crystal; space group; method; lowest optical-branch frequency at the BZ center (negative for an imaginary mode) [cm⁻¹]; mean electronic dielectric constant ε_∞; static refractive index n(0) averaged over directions
Ca2Mg2AsS2Cl; Imm2; DFT-PBEsol; -52.06; 6.182; 2.486